First-principles data

crystal & symmetry & functional & result \\
\hline
C$_{24}$H$_{28}$Nd$_2$O$_{26}$ & P$\bar{1}$, no. 2 & r²SCAN+rVV10 & effective density of states in the valence band at room temperature 5.6e+20 cm⁻³; energy spacing of the two uppermost valence bands 0.22 eV \\
PuAc$_2$Cs$_2$O$_6$ & C2/m, no. 12 & r²SCAN & effective density of states in the valence band at room temperature 2e+21 cm⁻³; ΔE to next VB (same spin) 0.00 eV; E$_{VBM}$ − E$_{VBM}$(opposite spin) 1.51 eV \\
6H hexagonal perovskite NiCsF$_3$ & - & r²SCAN+U & effective density of states in the valence band at room temperature 6.4e+20 cm⁻³; ΔE to next VB (same spin) 0.00 eV; E$_{VBM}$ − E$_{VBM}$(opposite spin) 0.15 eV \\
CrPaS4 & C2/c & r²SCAN & effective density of states in the valence band at room temperature 7.9e+19 cm⁻³; ΔE to next VB (same spin) 0.05 eV; E$_{VBM}$ − E$_{VBM}$(opposite spin) 0.33 eV \\
PbPuAs$_2$O$_8$ & C2/m, no. 12 & r²SCAN & effective density of states in the valence band at room temperature 4.2e+20 cm⁻³; ΔE to next VB (same spin) 0.00 eV; E$_{VBM}$ − E$_{VBM}$(opposite spin) 0.77 eV \\
Mn3Cr3Te2O16 & P1 & r²SCAN+U & effective density of states in the valence band at room temperature 7.3e+19 cm⁻³; ΔE to next VB (same spin) 0.37 eV; E$_{VBM}$ − E$_{VBM}$(opposite spin) 1.75 eV \\
AlEuH$_5$ & P2$_1$2$_1$2$_1$, no. 19 & r²SCAN & effective density of states in the valence band at room temperature 4.8e+20 cm⁻³; ΔE to next VB (same spin) 0.00 eV; E$_{VBM}$ − E$_{VBM}$(opposite spin) 2.94 eV \\
MnAsO4 & Cc & r²SCAN+U & effective density of states in the valence band at room temperature 1.1e+20 cm⁻³; ΔE to next VB (same spin) 0.29 eV; E$_{VBM}$ − E$_{VBM}$(opposite spin) 1.10 eV \\
CrAsSe & P2$_1$3, no. 198 & r²SCAN & effective density of states in the valence band at room temperature 5.1e+19 cm⁻³; ΔE to next VB (same spin) 0.10 eV; E$_{VBM}$ − E$_{VBM}$(opposite spin) 0.07 eV \\
akatoreite (Mn$_9$Al$_2$Si$_8$O$_{32}$H$_8$) & - & r²SCAN+U & effective density of states in the valence band at room temperature 6.2e+20 cm⁻³; ΔE to next VB (same spin) 0.13 eV; E$_{VBM}$ − E$_{VBM}$(opposite spin) 0.13 eV \\
HfU$_2$Tl$_2$Se$_6$ & C2/m, no. 12 & r²SCAN+rVV10 & effective density of states in the valence band at room temperature 6.7e+19 cm⁻³; ΔE to next VB (same spin) 0.00 eV; E$_{VBM}$ − E$_{VBM}$(opposite spin) 1.44 eV \\
V$_5$Li$_6$O$_{12}$ & P1, no. 1 & r²SCAN+U & effective density of states in the valence band at room temperature 2.3e+20 cm⁻³; ΔE to next VB (same spin) 0.16 eV; E$_{VBM}$ − E$_{VBM}$(opposite spin) 2.30 eV \\
Cs2KRuF6 & Fm-3m & r²SCAN & effective density of states in the valence band at room temperature 2.6e+21 cm⁻³; ΔE to next VB (same spin) 0.00 eV; E$_{VBM}$ − E$_{VBM}$(opposite spin) 0.37 eV \\
CrK$_3$Rb$_3$Cl$_8$ & C2/m, no. 12 & r²SCAN+U+rVV10 & effective density of states in the valence band at room temperature 7.4e+20 cm⁻³; ΔE to next VB (same spin) 0.87 eV; E$_{VBM}$ − E$_{VBM}$(opposite spin) 2.24 eV \\
UAc$_2$Cs$_2$Se$_6$ & C2/m, no. 12 & r²SCAN+rVV10 & effective density of states in the valence band at room temperature 3.7e+20 cm⁻³; ΔE to next VB (same spin) 0.05 eV; E$_{VBM}$ − E$_{VBM}$(opposite spin) 1.05 eV \\
V$_2$FeRaNa$_2$O$_8$ & C2/m, no. 12 & r²SCAN+U & effective density of states in the valence band at room temperature 8.6e+19 cm⁻³; ΔE to next VB (same spin) 2.27 eV; E$_{VBM}$ − E$_{VBM}$(opposite spin) 1.71 eV \\
Pu$_3$InTl$_2$O$_{12}$ & C2, no. 5 & r²SCAN & effective density of states in the valence band at room temperature 3e+20 cm⁻³; ΔE to next VB (same spin) 0.02 eV; E$_{VBM}$ − E$_{VBM}$(opposite spin) 0.73 eV \\
Li3V2(HPO4)2(PO4)2 & P1 & r²SCAN+U & effective density of states in the valence band at room temperature 5.2e+20 cm⁻³; ΔE to next VB (same spin) 0.03 eV; E$_{VBM}$ − E$_{VBM}$(opposite spin) 1.67 eV \\
NiCuLiF$_6$ & P4$_2$nm, no. 102 & r²SCAN+U & effective density of states in the valence band at room temperature 3.3e+21 cm⁻³; ΔE to next VB (same spin) 0.00 eV; E$_{VBM}$ − E$_{VBM}$(opposite spin) 0.02 eV \\
VPbTlCl$_6$ & P312, no. 149 & r²SCAN+U+rVV10 & effective density of states in the valence band at room temperature 1.5e+20 cm⁻³; ΔE to next VB (same spin) 0.10 eV; E$_{VBM}$ − E$_{VBM}$(opposite spin) 0.55 eV \\
RhLi$_2$F$_6$ & P4$_2$/mnm, no. 136 & r²SCAN & effective density of states in the valence band at room temperature 4.8e+20 cm⁻³; ΔE to next VB (same spin) 0.00 eV; E$_{VBM}$ − E$_{VBM}$(opposite spin) 0.36 eV \\
K$_2$MnSO$_4$F$_3$ & P2$_1$/c, no. 14 & r²SCAN+U & effective density of states in the valence band at room temperature 3.1e+20 cm⁻³; ΔE to next VB (same spin) 0.00 eV; E$_{VBM}$ − E$_{VBM}$(opposite spin) 0.38 eV \\
perovskite TiYO$_3$ & - & r²SCAN+U & effective density of states in the valence band at room temperature 6.1e+20 cm⁻³; ΔE to next VB (same spin) 0.00 eV \\
TiNaRb$_2$F$_6$ & Immm, no. 71 & r²SCAN+U & effective density of states in the valence band at room temperature 9.1e+20 cm⁻³ \\
AmBaCl$_6$ & R$\bar{3}$, no. 148 & r²SCAN+rVV10 & effective density of states in the valence band at room temperature 4.2e+20 cm⁻³; ΔE to next VB (same spin) 0.22 eV; E$_{VBM}$ − E$_{VBM}$(opposite spin) 0.64 eV \\
MgMn$_2$P$_2$O$_8$F$_2$ & P1, no. 1 & r²SCAN+U & effective density of states in the valence band at room temperature 1.3e+20 cm⁻³; ΔE to next VB (same spin) 0.51 eV; E$_{VBM}$ − E$_{VBM}$(opposite spin) 0.86 eV \\
NaCu2PaCl8 & P-1 & r²SCAN+rVV10 & effective density of states in the valence band at room temperature 7.4e+20 cm⁻³; energy spacing of the two uppermost valence bands 0.17 eV \\
VBO$_3$ & P2$_1$/m, no. 11 & r²SCAN+U & effective density of states in the valence band at room temperature 1e+21 cm⁻³; ΔE to next VB (same spin) 0.00 eV; E$_{VBM}$ − E$_{VBM}$(opposite spin) 1.62 eV \\
WCrSr$_2$O$_6$ & P2$_1$/c, no. 14 & r²SCAN+U & effective density of states in the valence band at room temperature 1.5e+20 cm⁻³; ΔE to next VB (same spin) 0.00 eV; E$_{VBM}$ − E$_{VBM}$(opposite spin) 1.24 eV \\
CaFe$_2$P$_4$O$_{14}$ & P$\bar{1}$, no. 2 & r²SCAN+U & effective density of states in the valence band at room temperature 4.8e+20 cm⁻³; ΔE to next VB (same spin) 0.07 eV; E$_{VBM}$ − E$_{VBM}$(opposite spin) 0.04 eV \\
MoNpCrO$_6$ & P$\bar{3}$1c, no. 163 & r²SCAN+U & effective density of states in the valence band at room temperature 1.1e+20 cm⁻³; ΔE to next VB (same spin) 0.18 eV; E$_{VBM}$ − E$_{VBM}$(opposite spin) 1.44 eV \\
TiCaTlCl$_6$ & C2/c, no. 15 & r²SCAN+U+rVV10 & effective density of states in the valence band at room temperature 3.5e+20 cm⁻³; ΔE to next VB (same spin) 0.00 eV; E$_{VBM}$ − E$_{VBM}$(opposite spin) 0.91 eV \\